Calculated properties

[DFT-r2SCAN] SrRh2Ge (Cmcm): field gradient Vzz (Sr) = -2.66 ×10²¹ V/m², field gradient's asymmetry (Sr) = 0.07, quadrupole coupling size (Sr) = 19.6 MHz, highest NQR line (Sr) = 3.27 MHz, field gradient Vzz (Ge) = -4.39 ×10²¹ V/m², field gradient's asymmetry (Ge) = 0.47
[DFT-r2SCAN] YNiSb (F-43m) (remark: signs depend on the cell's orientation): electrons' part of the Pockels coefficient (r41) = 2.84 pm/V
[r2SCAN+rVV10] KOsONBr₅ (P1̄), 189Os Mössbauer parameters: isomer shift against a source of ¹⁸⁹Ir (Os) = 0.24 mm/s
[DFT-r2SCAN] Na₃(CO₃)F (R3̄c): mean Bader charge (Na) = 0.89 e, mean Bader charge (C) = 2.31 e, mean Bader charge (O) = -1.36 e, mean Bader charge (F) = -0.89 e
[DFT-r2SCAN] Nb5Al2C3 (R-3m): elastic constant (C11) = 373 GPa, elastic constant (C12) = 106 GPa, elastic constant (C13) = 128 GPa, elastic constant (C33) = 337 GPa, elastic constant (C44) = 153 GPa, elastic constant (C14) = -7.5 GPa
[DFT-r2SCAN] Ag₂Zn (I4/mmm), -1.2% biaxial strain in the (100) plane: lowest optical phonon at the zone centre (negative if imaginary) = 88.96 cm⁻¹
[r2SCAN+rVV10] C20H24Cl4N2O4Pd (P-1): electron density of states mass = 11 m_e, effective density of conduction states at 300 K = 9.2e+20 per cm³, distance to the next conduction band = 0.02 eV, hole mass = 6.1 m_e, hole density of states mass = 6.3 m_e, effective density of valence states at 300 K = 4e+20 per cm³
[DFT-r2SCAN] Sc6Pd5In (C2/m), neutral Pd vacancy (site 3 of 3), 24-atom cell: mean outward shift of the defect site's first shell of neighbours = 0.003 Å, largest shift of a host atom = 0.097 Å
[DFT-r2SCAN] Eu₂Cu(SO₄)₂(OH)₄ (P2₁/c): shear modulus = 29.7 GPa, Young's modulus = 77.5 GPa, Poisson ratio = 0.30, density = 4.47 g/cm³, hydrostatic bulk modulus = 64.7 GPa, universal anisotropy index = 0.54
[DFT-r2SCAN] ordered BeGeAs₁.₅P₀.₅ (C2), neutral V_Be center, Be-rich: unrelaxed formation energy = 2.98 eV, change of net moment = 0.0 μB
[DFT-r2SCAN] Ca₂PdN (Cmcm): nearest neighbours (Ca–N) = 2.39 Å, nearest neighbours (Pd–Pd) = 2.71 Å
[r2SCAN+rVV10] Fr₅HCl₄ (Immm): energy of formation = -1.81 eV per atom
[DFT-r2SCAN] Hf₄C₂S (R3̄m): resistivity times mean free path along worst axis = 152 ×10⁻¹⁶ Ω m², spin polarisation of current = 25 %
[DFT-r2SCAN] Zr₀.₅Ti₀.₁₉Si₀.₃₁ metallic glass (remark: a learned potential made the glass; this method failed its lab check): total thermal conductivity (100 K) = 1.60 W/(m K), total thermal conductivity (150 K) = 2.26 W/(m K), total thermal conductivity (200 K) = 2.88 W/(m K), total thermal conductivity (250 K) = 3.49 W/(m K), total thermal conductivity (400 K) = 5.33 W/(m K), total thermal conductivity (500 K) = 6.58 W/(m K)
[r2SCAN+rVV10] C₁₀H₁₃ClO₂ (P2₁): energy above hull = 197 meV/atom, cohesive energy = 4.62 eV/atom, density = 1.43 g/cm³
[WC] Cs₂SiCl₆ (Fm3̄m): mean electron mass = 0.70 electron masses